Simulation summary

Q: What does MACE-MPA-0 (machine-learned potential) give for monoclinic V9W (P2_1/m, no. 11)?
A: The unit cell volume (20 atoms) is 272.2 Å³.

Task: estimate the PET-OMat-S (machine-learned potential) result for rhombohedral B2NP (R3m, no. 160).
Answer: unit cell volume (hexagonal axes) 105.6 Å³ and number of atoms in the cell 12

Task: estimate the r2SCAN+U result for rhombohedral SrCoGe2O6 (R3, no. 146).
Answer: volume of the conventional unit cell (hexagonal axes) 336.6 Å³ and number of formula units Z 3

Q: What does GGA-PBEsol give for MgSc2S4 thiospinel?
A: The volume of the conventional unit cell (56 atoms) is 1186 Å³.

Q: What does r²SCAN give for tetragonal CuGaGeS4 (I-4, no. 82)?
A: The unit cell volume is 282.1 Å³ and the number of atoms in the cell is 14.

Q: What does HISS+SOC give for BaPdAgZn (R3m)?
A: The unit cell volume (hexagonal axes, Z = 3) is 304.9 Å³ and the volume per atom is 25.41 Å³.

Q: What does r²SCAN give for monoclinic Ba2CdBr6 (P2_1/c, no. 14)?
A: The unit cell volume (18 atoms) is 610.0 Å³.

Q: What does GGA-PBEsol give for rhombohedral Ni2VTaO6 (R3, no. 146)?
A: The unit cell volume (hexagonal axes, Z = 3) is 300.9 Å³.

Task: estimate the r2SCAN+U result for TlLa2NiO6 (P21/c).
Answer: cell volume V 269.0 Å³ and number of atoms in the cell 20

Q: What does HSEsol give for orthorhombic RbGeCl3 (Ama2, no. 40)?
A: The unit cell volume is 621.2 Å³ and the number of atoms in the cell is 20.

Task: estimate the r²SCAN result for rhombohedral Zr4Al3C6 (R3m, no. 160).
Answer: unit-cell volume (hexagonal axes, 39 atoms) 482.8 Å³

Task: estimate the r²SCAN result for trigonal Mg2ZnSb2 (P3m1, no. 156).
Answer: conventional cell volume (5 atoms) 123.6 Å³

Task: estimate the HSE result for tetragonal LiSr2AsO (P4/mmm, no. 123).
Answer: cell volume V 105.6 Å³ and number of atoms in the cell 5

Q: What does GGA-PBEsol give for tetragonal LaTaGe (P4/nmm, no. 129)?
A: The unit-cell volume is 135.3 Å³, the number of atoms in the cell is 6 and the volume per atom is 22.55 Å³.

Task: estimate the HSE result for rhombohedral Cd4SSe2Te (R3m, no. 160).
Answer: unit cell volume (hexagonal axes) 564.1 Å³ and number of formula units Z 3

Q: What does GGA-PBEsol give for Ni2In-type Mg2Sn?
A: The volume of the unit cell (Z = 2) is 140.4 Å³.

Task: estimate the HSE result for CsRb3Ca2H8 (Amm2).
Answer: unit cell volume 614.9 Å³, number of formula units Z 2 and volume per atom 21.96 Å³

Task: estimate the GGA-PBEsol result for cubic Ru2GeSi (Fm-3m, no. 225).
Answer: unit cell volume 206.8 Å³ and number of formula units Z 4

Q: What does r2SCAN+SOC give for trigonal CuAsS (P-3m1, no. 164)?
A: The unit cell volume is 115.3 Å³ and the number of atoms in the cell is 6.

Q: What does r²SCAN give for orthorhombic LiBiO3 (Pnna, no. 52)?
A: The volume of the conventional unit cell is 244.2 Å³ and the number of atoms in the cell is 20.

Task: estimate the r²SCAN result for monoclinic NiAl3 (C2/m, no. 12).
Answer: unit cell volume (Z = 8) 466.9 Å³

Task: estimate the r²SCAN result for trigonal Mg4TiSiO8 (P3m1, no. 156).
Answer: unit-cell volume 151.6 Å³ and number of formula units Z 1

Q: What does r²SCAN give for CrFe3Ir4 (I4/mmm)?
A: The volume of the unit cell is 213.4 Å³ and the number of atoms in the cell is 16.

Task: estimate the GFN1-xTB (tight binding) result for cubic Pt7Li (Fm-3m, no. 225).
Answer: conventional cell volume 500.2 Å³, number of formula units Z 4 and volume per atom 15.63 Å³

Task: estimate the PBE0 result for tetragonal Hf3Si2 (P4/mbm, no. 127).
Answer: conventional cell volume (10 atoms) 180.5 Å³ and volume per atom 18.05 Å³

Q: What does r²SCAN give for orthorhombic Ti3BO (Cmcm, no. 63)?
A: The unit-cell volume (20 atoms) is 229.4 Å³ and the volume per atom is 11.47 Å³.

Task: estimate the GGA-PBEsol result for tetragonal Ag2Te (I4/mmm, no. 139).
Answer: volume of the unit cell 143.3 Å³, number of atoms in the cell 6 and volume per atom 23.88 Å³

Task: estimate the PET-OMAD-S (machine-learned potential) result for cubic SiGa (Fm-3m, no. 225).
Answer: conventional cell volume 138.1 Å³ and number of atoms in the cell 8

Task: estimate the GGA-PBEsol result for orthorhombic Ca2HgF6 (Immm, no. 71).
Answer: unit-cell volume (Z = 2) 245.1 Å³ and volume per atom 13.62 Å³

Q: What does DFT-LDA give for Si6C5Ge (P3m1)?
A: The unit cell volume (12 atoms) is 143.6 Å³ and the volume per atom is 11.96 Å³.

Task: estimate the r²SCAN result for tetragonal CsTlF4 (I4/mcm, no. 140).
Answer: volume of the unit cell 478.8 Å³ and number of formula units Z 4

Q: What does r2SCAN+rVV10 give for tetragonal Li3MgAl2 (I4_1/amd, no. 141)?
A: The conventional cell volume is 414.5 Å³ and the number of atoms in the cell is 24.